First-principles data

Q: What does GGA-PBE give for cubic AuIn2 (Fm-3m, cubic)?
A: The conventional cell volume is 293.4 Å³ and the number of formula units Z is 4.